Calculated properties

According to r²SCAN, La$_2$Pd$_4$Ga$_3$Sn (space group P$\bar{4}$m2) has a wavelength of the reflectance dip of 410 nm and a dip reflectivity R$_{dip}$ of 33 %.
According to r²SCAN, Ti$_3$SnO$_8$ (space group Immm) has a calculated electronic band gap of 2.21 eV.
At the HSE level, a random substitutional alloy of La$_{0.75}$Y$_{0.25}$VO$_4$ (space group I4$_1$/amd) shows a calculated electronic band gap of 4.54 eV.
According to r²SCAN, the (111) surface of YScZnGa (space group F-43m) (ending in Y over Ga) has a work function Φ of 2.48 eV.
According to r²SCAN, Zr$_2$N$_2$Se (space group P6$_3$/mmc) (remark: without LO-TO splitting) has a top zone-centre optical mode of 646 1/cm.
According to r2SCAN with HSE06 band edges, Te vacancy in In6TeO12 (space group R-3) (remark: further charges may be stable) has a ZPL (e⁻ capture at q = +4) of 1.83 eV, a reorganization energy for electron capture by the q = +4 defect of 0.97 eV, a mean phonon energy ħω for electron capture at q = +4 of 68 meV, a classical NMP barrier (e⁻ capture, initial charge state +4) of 0.19 eV, a vertical emission energy for radiative electron capture by the +4 state of 0.86 eV and a free-to-bound emission linewidth at 300 K (electron capture in charge state +4) of 0.65 eV.
At the r²SCAN level, Sr$_4$Pt$_4$Si (space group P4$_2$/n) shows a calculated E$_g$ (with SOC) of 0.00 eV.
According to r²SCAN, Na$_2$BaO (space group P4/nmm) (spin-orbit: if heavy) has an e-ph-limited resistivity at 300 K, minimised over current direction of 6.87 μΩ·cm, a ρ$_{max}$/ρ$_{min}$ over crystal directions of 22.72, a phonon-limited resistivity at 77 K from the Ziman formula (r2SCAN, including any spin-orbit correction) of 1.89 μΩ·cm, a (1/ρ)(dρ/dT) of the phonon-limited resistivity at 300 K in r2SCAN with any SOC correction of 0.353 % per K, a Drude momentum relaxation time of electrons at 300 K in r2SCAN, with any spin-orbit coupling correction included of 35.2 fs and an unscreened free-carrier plasma energy (r2SCAN meta-GGA, any SOC correction included) of 3.71 eV.
At the r²SCAN level, spinel mercury thiochromite shows a Hg RMS displacement per axis at 298 K of 0.108 Å, a Cr RMS displacement per axis at 298 K of 0.078 Å and a S RMS displacement per axis at 298 K of 0.083 Å.
At the r2SCAN+rVV10 level, BaYAgSe$_2$S (space group Cmcm) (temperature: 600 K) shows a phononic part of the thermal conductivity for heat flow along the crystallographic a axis of 1.5 W/m-K, a κ$_L$,b of 0.92 W/m-K and a LTC along the c-axis of 1.3 W/m-K.
At the r2SCAN+rVV10 level, USnS$_3$ (space group Pnma) shows a d$_{NN}$(Sn–S) of 2.66 Å and a d$_{NN}$(U–S) of 2.66 Å.
At the r2SCAN+rVV10 level, Pt$_4$Zn$_3$Al (space group I4/mmm) shows a density of 14.82 g/cm^3, a ΔE vs. competing phases of 1 meV atom⁻¹, a cohesive energy of the solid of 4.88 eV per atom and a D(E$_F$) of 0.18 per eV per atom.
According to r²SCAN, YbPo (space group Fm$\bar{3}$m) has a heat of formation of -1.51 eV per atom.
According to r²SCAN, ZrIrAgAl (space group F$\bar{4}$3m) has a lowest Γ-point phonon frequency excluding acoustic modes (imaginary reported as negative) of 74.28 1/cm.
At the TM level, ordered Mg$_{0.2}$Cd$_{0.8}$Se (space group R3m) (remark: doubtful: it includes the strain energy of another functional's geometry) shows a heat of formation of -0.66 eV per atom.
According to r2SCAN+rVV10, MgS (100) (Fm$\bar{3}$m) grown on GaAs (100) (F$\bar{4}$3m) has a work of separation (WoS) of 0.417 J/m2, a shortest interfacial contact distance of 2.46 Å and an interface dipole barrier of -1.04 eV.